Simulation summary

When Y2GaTe (space group P63/mmc) is calculated with PBEsol, the conventional cell volume is 216.0 Å³, the number of atoms in the cell is 8 and the volume per atom is 27.00 Å³.
When tetragonal YPO₂F₂ (space group P4̄m2) is calculated with optB88-vdW, the volume of the unit cell is 76.47 Å³ and the number of atoms in the cell is 6.
When trigonal ordered Al₀.₂₅In₀.₇₅N (space group P3m1) is calculated with MACE-MPA-0 (machine-learned potential), the unit-cell volume (8 atoms) is 117.9 Å³.
We ran r2SCAN+D3(BJ) on Al4S4TeSe (space group Cm) and found that its volume of the conventional unit cell (20 atoms) is 451.2 Å³.
When rock-salt InN (space group Fm3̄m) is calculated with rVV10, the volume of the unit cell is 106.8 Å³ and the number of atoms in the cell is 8.
We ran HSE06 on tetragonal barium copper scandium oxide (Ba₂CuScO₄) (space group P4/mmm) and found that its cell volume (8 atoms) is 135.9 Å³.
When monoclinic ordered TlSbTe₀.₅Se₁.₅ (space group Cm) is calculated with r2SCAN, the unit cell volume is 483.8 Å³ and the number of atoms in the cell is 16.
We ran r2SCAN+rVV10 on monoclinic K₃YSb₂Te₆ (space group C2/m) and found that its volume of the conventional unit cell (24 atoms) is 842.6 Å³.
We ran MACE-MPA-0 (machine-learned potential) on trigonal Ta₃Pt₃Cu₄ intermetallic (space group P3m1) and found that its unit cell volume is 151.5 Å³ and its number of atoms in the cell is 10.
We ran r2SCAN+rVV10 on Li2SiSe3 (space group Cc) and found that its conventional cell volume is 540.2 Å³ and its number of atoms in the cell is 24.
When tetragonal WNi₃Zn₂ intermetallic (space group P4/mmm) is calculated with AM05, the volume of the unit cell (Z = 1) is 71.75 Å³ and the volume per atom is 11.96 Å³.
We ran r2SCAN on BaSrCu2O4 (space group Amm2) and found that its volume of the unit cell is 246.7 Å³ and its number of formula units Z is 2.